First-principles data

compound & space group & case & method & remark & electron work function [eV] \\
\hline
(112)-oriented CDyFe2Si surface & Cmcm & Fe-terminated, with Si beneath & r²SCAN & - & 3.99 \\
(11-1)-oriented AlGe6Pr2 surface & C2/m & terminated by a half-occupied layer of Ge, with 3 Ge beneath & r²SCAN & - & 4.10 \\
(101)-oriented CuGe2MnSr surface & I-4m2 & terminated by a half-occupied layer of Sr, with Mn beneath & r²SCAN & - & 2.80 \\
(102)-oriented MoSiTc2 surface & P42/mmc & - & r²SCAN & - & 4.51 \\
SrFe2NAs & Cmcm & (100) surface, 7.7 Å film & HSE & doubtful & 3.37 \\
MgIn3Sn2 & Cmmm & (010) surface, 7.1 Å film & GGA-PBEsol & - & 4.09 \\
(100)-oriented Bi4La3Pt3 surface & I-43d & LaPt-terminated, with 2 Bi beneath & r2SCAN+rVV10 & - & 3.74 \\
(001)-oriented TaVW surface & Imma & terminated by a half-occupied layer of V, with Ta beneath & r²SCAN & - & 3.91 \\
(001)-oriented Ca2Ga3Pt2Sn surface & Cm & terminated by a half-occupied layer of Ga, with Sn beneath & r²SCAN & - & 4.43 \\
(01-12)-oriented Ba4O12Ru3Ti surface & R-3m & BaO2-terminated, with O beneath & r²SCAN & - & 3.71 \\
(001)-oriented Ca2CoRhSn4 surface & Amm2 & Ca-terminated, with 2 Sn and Co beneath & r²SCAN & - & 2.92 \\
(131)-oriented CaO6PdPt2 surface & Cmmm & O-terminated, with CaPtO2 beneath & r²SCAN & - & 5.28 \\